First-principles data

According to r²SCAN, Cu7Ge3 (C2/m, #12) has a shear modulus of 35 GPa and a Young's modulus of 97 GPa.